formula & case & functional & remark & 0–0 transition energy for hole capture starting from charge state +2 [eV] & relaxation energy for hole capture in charge state +2 [eV] & average phonon energy for hole capture in charge state +2 [meV] & classical nonradiative hole-trapping barrier (defect charge +2 before capture) [eV] & emission peak energy for radiative hole capture in charge state +2 [eV] & photoluminescence linewidth at 300 K for recombination of a valence-band hole with the defect in charge state +2 [eV] \\
\hline
γ-Y2Si2O7 & point defect Y_{i} & r2SCAN with HSE06 band edges & further charges may be stable & 4.03 & 1.31 & 57 & 1.40 & 2.72 & 0.72 \\